Calculated properties

SrZnCl4 (I41/a); r²SCAN+rVV10; phonon entropy S_ph(50 K): 29.4 J/(mol K); phonon entropy S_ph(100 K): 83.4 J/(mol K); phonon entropy S_ph(200 K): 165.0 J/(mol K); phonon entropy S_ph(298 K): 220.2 J/(mol K); phonon entropy S_ph(600 K): 321.6 J/(mol K); phonon entropy S_ph(1000 K): 397.2 J/(mol K)